Simulation summary

* Fe3Mn3Pt2 [R-3m, #166], at 4.5 GPa: HISS (remark: not the ground state) theoretical energy band gap 0.00 eV
* Au3Pd12Pt [P4/mmm, #123]: r2SCAN meta-GGA elastic stiffness constant C11 221 GPa, elastic stiffness constant C12 160 GPa, elastic stiffness constant C13 163 GPa, elastic stiffness constant C33 218 GPa, elastic stiffness constant C44 70.9 GPa, elastic stiffness constant C66 70.4 GPa